Simulation summary

At the BEEF-vdW level, SnPtO4 in Cmmm shows a cell volume V of 144.8 Å³ and a number of formula units Z of 2.
According to r2SCAN, Ta5Nb2W5 in No. 12 has a cell volume (Z = 2) of 407.0 Å³.
At the PBE level, MgZnO2 in Cm shows a conventional cell volume of 196.3 Å³, a number of formula units Z of 4 and a volume per atom of 12.27 Å³.
At the r2SCAN+rVV10 level, SnSbSe2S2 in P-3m1 shows a cell volume of 306.1 Å³ and a number of formula units Z of 2.
At the HSE06 level, ZnMn4O5 in No. 82 shows a unit cell volume of 258.2 Å³ and a number of formula units Z of 2.
At the r2SCAN level, MgPtMoO6 in P-1 shows a unit-cell volume of 777.6 Å³ and a number of atoms in the cell of 72.
At the PBEsol level, Y3GaAlN5 in No. 8 shows a cell volume (Z = 2) of 247.5 Å³.
At the r2SCAN+rVV10 level, SnS in No. 70 shows a conventional cell volume (Z = 16) of 790.7 Å³.
At the MACE-MPA-0 (machine-learned potential) level, TaWC2 in No. 12 shows a unit-cell volume of 260.5 Å³, a number of atoms in the cell of 24 and a volume per atom of 10.85 Å³.
At the r2SCAN+rVV10 level, Al2Te2S3 in C2/m shows a conventional cell volume of 362.2 Å³ and a number of formula units Z of 2.
At the r2SCAN+D4 level, (As4S4)(NH3)2 in No. 1 shows a unit cell volume (16 atoms) of 280.2 Å³.
According to r2SCAN, Hf3In2N2 in No. 166 has a cell volume (hexagonal axes) of 344.0 Å³ and a number of atoms in the cell of 21.
According to MACE-MPA-0 (machine-learned potential), HfSnO4 in I-4 has a unit cell volume (12 atoms) of 343.4 Å³.
At the PBEsol level, Mg2Pt5Zn3 in No. 47 shows a unit-cell volume of 144.6 Å³, a number of formula units Z of 1 and a volume per atom of 14.46 Å³.
According to r2SCAN, Co13Ir2 in No. 2 has a cell volume (15 atoms) of 172.1 Å³ and a volume per atom of 11.47 Å³.
At the HSE06 level, PdAs2O6 in No. 162 shows a cell volume (9 atoms) of 94.86 Å³ and a volume per atom of 10.54 Å³.